Calculated properties

LDA run on barium strontium zinc silicide BaSrZnSi (R3m, No. 160) finished: density of states within about 0.2 eV of the Fermi energy = 0.519 states/eV per atom, avg. Fermi velocity v_F = 2.790 10⁵ m/s
LDA run on chromium silicide CrSi (P2₁/c, No. 14), -3% [100] uniaxial strain, lateral dimensions fixed finished: density of states within about 0.2 eV of the Fermi energy = 0.617 states/eV per atom
r²SCAN+rVV10 run on FeB-type MnB (Pnma, No. 62), (100) in-plane biaxial strain of +1% finished: density of states within about 0.2 eV of the Fermi energy = 0.212 states/eV per atom, spin polarization near E_F = -20.81 %, highest spin moment of any atom = 2.231 μB
rVV10 run on uranium bismuth telluride UBiTe (P4/nmm, No. 129), (001) in-plane biaxial strain of +2% finished: density of states within about 0.2 eV of the Fermi energy = 1.446 states/eV per atom, spin polarization near E_F = 85.43 %, highest spin moment of any atom = 2.605 μB, strain energy E_s = 10.43 meV per atom, mean biaxial stress (tension positive) = 2.509 GPa